According to LDA, PtSn2S3Se3 (P3m1) (remark: doubtful: it relaxed to a cell whose proportions differ from the given one's by over 8%) has a cell volume V (Z = 1) of 191.6 Å³.
At the PBEsol level, RbBiO2 (C2/c) shows a cell volume V (Z = 4) of 335.6 Å³.
At the SevenNet-0 (machine-learned potential) level, monoclinic Cu2 Hg1 S1 Si1 Te3 (Cm, #8) shows a cell volume V (Z = 2) of 423.3 Å³.
At the r2SCAN+rVV10 level, triclinic Br6 Cs1 H1 Ru1 (P-1, #2) shows a cell volume V (Z = 1) of 268.4 Å³.
At the r2SCAN+U level, Li2Fe3WO8 (C2) shows a cell volume V of 1233 Å³ and a number of formula units Z of 8.
According to r²SCAN, K4BiTa3O12 (Im-3m) has a cell volume V (40 atoms) of 522.8 Å³.
At the PBEsol level, monoclinic scandium aluminate (C2/m, #12) shows a cell volume V of 224.3 Å³ and a number of formula units Z of 4.
According to PBEsol, orthorhombic Ag2 Ca1 S4 Si1 (Pmn2_1, #31) has a cell volume V (16 atoms) of 357.5 Å³ and a volume per atom of 22.35 Å³.
According to r2SCAN+rVV10, cuprite cuprous oxide has a cell volume V (6 atoms) of 75.66 Å³.
According to MACE-MPA-0 (machine-learned potential), tetragonal Hf3 O8 Zr1 (P-4m2, #115) has a cell volume V of 136.8 Å³ and a number of formula units Z of 1.
According to PW91, trigonal B1 In1 N2 (P3m1, #156) has a cell volume V of 174.0 Å³, a number of formula units Z of 4 and a volume per atom of 10.88 Å³.
According to PBEsol, hexagonal As3 Cu1 Mg4 (P-6m2, #187) has a cell volume V of 168.3 Å³ and a number of formula units Z of 1.
At the PBE level, hexagonal In1 O3 Sc1 (P6_3/mmc, #194) shows a cell volume V (10 atoms) of 132.7 Å³.
According to r²SCAN, triclinic B8 Zr1 (P-1, #2) has a cell volume V (Z = 4) of 298.4 Å³.
At the WC level, CaSn2 (R-3m) shows a cell volume V (hexagonal axes) of 278.1 Å³, a number of formula units Z of 3 and a volume per atom of 30.90 Å³.
At the HSE06 level, AgPO3 (C2/m) shows a cell volume V (Z = 4) of 222.8 Å³.
According to sX-LDA, trigonal Hg1 P1 Sb1 (P3m1, #156) has a cell volume V (Z = 1) of 81.53 Å³ and a volume per atom of 27.18 Å³.
At the PBEsol level, tetragonal ordered ZnS0.5Se0.5 (P-4m2, #115) shows a cell volume V of 83.14 Å³ and a number of atoms in the cell of 4.
At the SevenNet-0 (machine-learned potential) level, tetragonal Pd1 Rh1 (P4/mmm, #123) shows a cell volume V of 29.68 Å³ and a number of formula units Z of 1.
At the rev-vdW-DF2 level, Ta4Rh (I4/m) shows a cell volume V of 170.7 Å³ and a number of formula units Z of 2.
At the PBEsol level, cubic Co1 Cu1 Ru1 Ti1 (F-43m, #216) shows a cell volume V of 200.3 Å³ and a number of atoms in the cell of 16.
According to PBEsol, orthorhombic Cu1 K1 S1 (Pnma, #62) has a cell volume V (12 atoms) of 344.6 Å³.
According to PBE, orthorhombic Ba1 Ni1 S1 Te1 (Pmm2, #25) has a cell volume V of 211.3 Å³, a number of formula units Z of 2 and a volume per atom of 26.41 Å³.
According to r²SCAN, HfNbBe2B2 (P63/mmc) has a cell volume V of 127.4 Å³ and a number of formula units Z of 2.
According to PET-OMAD-S+D3(BJ) (machine-learned potential), monoclinic calcium peroxide (C2/c, #15) has a cell volume V of 145.5 Å³ and a number of atoms in the cell of 12.
At the r²SCAN level, monoclinic Eu1 N3 Re1 (C2/c, #15) shows a cell volume V of 633.6 Å³ and a number of formula units Z of 8.
At the PBE+rVV10L level, B1 scandium nitride shows a cell volume V (8 atoms) of 91.50 Å³.
According to PBE, tetragonal F4 Ga1 Rb1 (I-4m2, #119) has a cell volume V (Z = 2) of 230.6 Å³.
According to PBEsol, tetragonal scheelite BiVO4 (I41/a) has a cell volume V (24 atoms) of 301.9 Å³.
At the r2SCAN+U level, monoclinic Mg1 O2 Ti1 (C2/m, #12) shows a cell volume V (24 atoms) of 236.6 Å³.
According to r2SCAN+D3(BJ), monoclinic Bi6 S2 Se2 Te5 (C2/m, #12) has a cell volume V of 966.7 Å³ and a number of atoms in the cell of 30.
According to PBEsol, Y4ScAu5 (P4/mmm) has a cell volume V (Z = 1) of 216.8 Å³ and a volume per atom of 21.68 Å³.